Calculated properties

| compound | symmetry | system | method | remark | result |
|---|---|---|---|---|---|
| Pb2O3 | P21/c, No. 14 | point defect F_O, Wyckoff position 4e at (0.37, 0.13, 0.76), chemical potentials fixed by the host's decomposition products | r2SCAN with HSE06 band edges | further charges may be stable | defect formation energy at the valence band maximum (q = +1) -0.67 eV; defect formation energy at the valence band maximum (q = -1) 2.34 eV |
| La2ZnTiO6 | P21/c, No. 14 | point defect La_Zn, at the allowed chemical potentials that minimize its formation energy | r2SCAN with HSE06 band edges | further charges may be stable | defect formation energy at the valence band maximum (q = +1) -0.63 eV |
| CsSeCN | Pnma | C vacancy, in equilibrium with the phases into which the crystal would decompose | r2SCAN+rVV10 with HSE06 band edges | - | defect formation energy at the valence band maximum (q = +2) 1.39 eV; defect formation energy at the valence band maximum (q = +1) 1.19 eV; defect formation energy at the valence band maximum (q = 0) 1.83 eV; defect formation energy at the valence band maximum (q = -1) 4.90 eV; defect formation energy at the valence band maximum (q = -2) 8.81 eV |
| ordered GaSe0.75S0.25 | P63mc, No. 186 | point defect V_Se, under growth conditions most conducive to the defect, on the 2a site at (0, 0, 0.36) | r2SCAN+rVV10 with HSE06 band edges | - | defect formation energy at the valence band maximum (q = 0) 1.52 eV; defect formation energy at the valence band maximum (q = -1) 2.77 eV; defect formation energy at the valence band maximum (q = -2) 4.24 eV |
| BaAgScSe3 | P21/m, No. 11 | point defect Sc_Ba, at the allowed chemical potentials that minimize its formation energy | r2SCAN+rVV10 with HSE06 band edges | - | defect formation energy at the valence band maximum (q = +1) 1.12 eV; defect formation energy at the valence band maximum (q = 0) 2.51 eV; defect formation energy at the valence band maximum (q = -1) 4.24 eV |
| WN2 | Fd-3m, No. 227 | point defect N_i, chemical potentials set by the host's decomposition products | r2SCAN with HSE06 band edges | further charges may be stable | defect formation energy at the valence band maximum (q = +1) 0.95 eV; defect formation energy at the valence band maximum (q = 0) 1.71 eV |
| Bi14O16(SeO4)5 | C2, No. 5 | point defect F_O, Wyckoff position 4c at (0.23, 0.22, 0.31), chemical potentials set by the host's decomposition phases | r2SCAN with HSE06 band edges | - | defect formation energy at the valence band maximum (q = +1) -1.46 eV; defect formation energy at the valence band maximum (q = 0) 1.13 eV; defect formation energy at the valence band maximum (q = -1) 2.20 eV |
| PdSO4 | C2/c, No. 15 | point defect Li_i, at the allowed chemical potentials that minimize its formation energy | r2SCAN with HSE06 band edges | further charges may be stable | defect formation energy at the valence band maximum (q = +1) -0.36 eV; defect formation energy at the valence band maximum (q = 0) 1.54 eV |
| chalcopyrite CdGeAs2 | - | point defect V_As, at the allowed chemical potentials that minimize its formation energy | r2SCAN+rVV10 with HSE06 band edges | further charges may be stable | defect formation energy at the valence band maximum (q = +1) 1.96 eV; defect formation energy at the valence band maximum (q = 0) 1.86 eV; defect formation energy at the valence band maximum (q = -1) 1.91 eV; defect formation energy at the valence band maximum (q = -2) 3.02 eV |
| MgSnAsP | I212121 | O on P's site, in the growth that favours it most | r2SCAN+rVV10 with HSE06 band edges | - | defect formation energy at the valence band maximum (q = +1) 2.17 eV; defect formation energy at the valence band maximum (q = 0) 2.78 eV; defect formation energy at the valence band maximum (q = -1) 3.72 eV |
| Zn3(AsO4)2 | P21/c, No. 14 | point defect Li_Zn, Wyckoff site 4e at 0.02, 0.14, 0.61, growth conditions giving the lowest defect formation energy | r2SCAN with HSE06 band edges | further charges may be stable | defect formation energy at the valence band maximum (q = +1) 3.06 eV; defect formation energy at the valence band maximum (q = 0) 2.12 eV; defect formation energy at the valence band maximum (q = -1) 3.13 eV |
| NaAlSiO4 | Pca21 | Al on Si's site, site 4a at 0.22 0.05 0.37, in the growth that favours it most | r2SCAN with HSE06 band edges | - | defect formation energy at the valence band maximum (q = +1) 2.47 eV; defect formation energy at the valence band maximum (q = 0) 2.25 eV; defect formation energy at the valence band maximum (q = -1) 4.04 eV |
| WMoTe2Se2 | P-6m2 | Mo vacancy, in the growth that favours it most | r2SCAN+rVV10 with HSE06 band edges | - | defect formation energy at the valence band maximum (q = +2) 3.17 eV; defect formation energy at the valence band maximum (q = +1) 2.85 eV; defect formation energy at the valence band maximum (q = 0) 2.53 eV; defect formation energy at the valence band maximum (q = -2) 4.84 eV |
| Cd4OS3 | Pmn21 | N on S's site, site 4b at 0.25 0.33 0.11, in the growth that favours it most | r2SCAN with HSE06 band edges | - | defect formation energy at the valence band maximum (q = 0) 3.34 eV; defect formation energy at the valence band maximum (q = -1) 4.28 eV |
| HgCdO2 | R-3m | interstitial Cd, in equilibrium with the phases into which the crystal would decompose | r2SCAN with HSE06 band edges | further charges may be stable | defect formation energy at the valence band maximum (q = +1) 2.51 eV |
| ordered GeTe0.25Se0.75 | R3m, No. 160 | point defect V_Te, at the allowed chemical potentials that minimize its formation energy | r2SCAN+rVV10 with HSE06 band edges | further charges may be stable | defect formation energy at the valence band maximum (q = +2) 1.34 eV |